Calculated properties

Ru2SrBaO8 (space group R-3) / DFT-r2SCAN / bulk modulus 45 GPa
ZrPt2Si (space group Cmcm) / DFT-r2SCAN / bulk modulus 216 GPa
In4PtPdBa2 (space group Amm2) / DFT-r2SCAN / bulk modulus 48 GPa
Pb2K2O3 (space group I2_13) / DFT-r2SCAN / bulk modulus 24 GPa
PtRhCoTi (space group Pmmm) / DFT-r2SCAN / bulk modulus 221 GPa
HfP2O6F2 (space group P-3m1) / r²SCAN+rVV10 / bulk modulus 39 GPa
InCaSb (space group Cmcm) / r²SCAN+rVV10 / bulk modulus 44 GPa
Zn3Au2Y (space group P6/mmm) / DFT-r2SCAN / bulk modulus 113 GPa
VUCsO6 (space group P2_1/c) / DFT-r2SCAN / bulk modulus 40 GPa
Ni3Nb2 (space group Immm) / DFT-PBEsol / bulk modulus 216 GPa
FeCaPN (space group P4/nmm) / DFT-r2SCAN / bulk modulus 136 GPa
Hg4Cd2SeS5 (space group Cm) / MACE-MPA-0+D3(BJ) (machine-learned potential) / bulk modulus 53 GPa